Crystal, Symmetry, Functional, Remark, Result
tetragonal Ba₂ZrSe₂S₂, I4/mmm, HSE06 + spin-orbit coupling, -, undoped Seebeck coefficient with scattering by density of states (600 K) -798 μV/K; undoped Seebeck coefficient with scattering by density of states (900 K) -613 μV/K
Ba7Bi4O, C2/m, r²SCAN + spin-orbit coupling, "The undoped crystal's own electrons and holes change the coefficient by 10 μV/K or more up to 10¹⁸ per cm³ at 600 K and up to 10¹⁹ at 900 K, and the second set's often at heavier doping and lower temperature too. Those values, of which some even have their sign reversed, hang on the gap, and on giving electrons and holes the same relaxation time. r2SCAN usually makes a gap too narrow. HSE06 gives these bands a gap of 1.09 eV", undoped Seebeck coefficient with scattering by density of states (600 K) -663 μV/K; undoped Seebeck coefficient with scattering by density of states (900 K) -474 μV/K
hexagonal SrAgP, P6₃/mmc, r²SCAN + spin-orbit coupling, "The undoped crystal's own electrons and holes change the coefficient by 10 μV/K or more up to 10¹⁸ per cm³ at 600 K and up to 10¹⁹ at 900 K, and the second set's often at heavier doping and lower temperature too. Those values hang on the gap, and on giving electrons and holes the same relaxation time. r2SCAN usually makes a gap too narrow. HSE06 gives these bands a gap of 0.89 eV", undoped Seebeck coefficient with scattering by density of states (300 K) 604 μV/K; undoped Seebeck coefficient with scattering by density of states (600 K) 466 μV/K; undoped Seebeck coefficient with scattering by density of states (900 K) 332 μV/K
Zr2TiNi3PdAs4, Pm, HSE06 + spin-orbit coupling, -, undoped Seebeck coefficient with scattering by density of states (300 K) 15 μV/K; undoped Seebeck coefficient with scattering by density of states (600 K) 12 μV/K; undoped Seebeck coefficient with scattering by density of states (900 K) 14 μV/K
orthorhombic LaAsS, Pnma, r²SCAN + spin-orbit coupling, "The undoped crystal's own electrons and holes change the coefficient by 10 μV/K or more up to 10¹⁸ per cm³ at 300 K, up to 10¹⁹ at 600 K and up to 10²⁰ at 900 K, and the second set's often at heavier doping and lower temperature too. Those values, of which some even have their sign reversed, hang on the gap, and on giving electrons and holes the same relaxation time. r2SCAN usually makes a gap too narrow. HSE06 gives these bands a gap of 0.10 eV", undoped Seebeck coefficient with scattering by density of states (300 K) -21 μV/K; undoped Seebeck coefficient with scattering by density of states (600 K) -30 μV/K; undoped Seebeck coefficient with scattering by density of states (900 K) -33 μV/K
orthorhombic Ca₃Rh₈B₆, Fmmm, r²SCAN + spin-orbit coupling, "The undoped crystal's own electrons and holes change the coefficient by 10 μV/K or more up to 10²¹ per cm³ at 300 K, up to 10²¹ at 600 K and up to 10²¹ at 900 K, and the second set's often at heavier doping and lower temperature too. Those values, of which some even have their sign reversed, hang on the overlap, and on giving electrons and holes the same relaxation time. r2SCAN can close a real gap", undoped Seebeck coefficient with scattering by density of states (300 K) -11 μV/K; undoped Seebeck coefficient with scattering by density of states (600 K) -19 μV/K; undoped Seebeck coefficient with scattering by density of states (900 K) -21 μV/K
monoclinic Bi₃SbS₆, P2₁/m, r²SCAN + spin-orbit coupling, "The undoped crystal's own electrons and holes change the coefficient by 10 μV/K or more up to 10¹⁹ per cm³ at 900 K, and the second set's often at heavier doping and lower temperature too. Those values, of which some even have their sign reversed, hang on the gap, and on giving electrons and holes the same relaxation time. r2SCAN usually makes a gap too narrow. HSE06 gives these bands a gap of 1.19 eV", undoped Seebeck coefficient with scattering by density of states (600 K) -736 μV/K; undoped Seebeck coefficient with scattering by density of states (900 K) -495 μV/K
GaS2, P-1, r²SCAN + spin-orbit coupling, "The undoped crystal's own electrons and holes change the coefficient by 10 μV/K or more up to 10¹⁸ per cm³ at 900 K, and the second set's often at heavier doping and lower temperature too. Those values hang on the gap, and on giving electrons and holes the same relaxation time. r2SCAN usually makes a gap too narrow. HSE06 gives these bands a gap of 2.16 eV", undoped Seebeck coefficient with scattering by density of states (900 K) -788 μV/K
spinel-type HgAl₂Se₄, -, r²SCAN + spin-orbit coupling, "The undoped crystal's own electrons and holes change the coefficient by 10 μV/K or more up to 10¹⁸ per cm³ at 900 K, and the second set's often at heavier doping and lower temperature too. Those values hang on the gap, and on giving electrons and holes the same relaxation time. r2SCAN usually makes a gap too narrow. HSE06 gives these bands a gap of 1.27 eV", undoped Seebeck coefficient with scattering by density of states (600 K) -628 μV/K; undoped Seebeck coefficient with scattering by density of states (900 K) -389 μV/K
hexagonal tungsten monocarbide, P6̄m2, r²SCAN + spin-orbit coupling, "The undoped crystal's own electrons and holes change the coefficient by 10 μV/K or more up to 10²¹ per cm³ at 300 K, up to 10²¹ at 600 K and up to 10²¹ at 900 K, and the second set's often at heavier doping and lower temperature too. Those values hang on the overlap, and on giving electrons and holes the same relaxation time. r2SCAN can close a real gap. HSE06 gives these bands no gap", undoped Seebeck coefficient with scattering by density of states (300 K) 1 μV/K; undoped Seebeck coefficient with scattering by density of states (600 K) -2 μV/K; undoped Seebeck coefficient with scattering by density of states (900 K) -4 μV/K
monoclinic cobalt phosphoselenide, P2₁/c, r²SCAN + spin-orbit coupling, "The undoped crystal's own electrons and holes change the coefficient by 10 μV/K or more up to 10¹⁹ per cm³ at 600 K and up to 10²⁰ at 900 K, and the second set's often at heavier doping and lower temperature too. Those values hang on the gap, and on giving electrons and holes the same relaxation time. r2SCAN usually makes a gap too narrow. HSE06 gives these bands a gap of 0.92 eV", undoped Seebeck coefficient with scattering by density of states (300 K) 475 μV/K; undoped Seebeck coefficient with scattering by density of states (600 K) 268 μV/K; undoped Seebeck coefficient with scattering by density of states (900 K) 197 μV/K
hexagonal AgCuGa₂O₄, P6̄m2, HSE06 + spin-orbit coupling, -, undoped Seebeck coefficient with scattering by density of states (900 K) -892 μV/K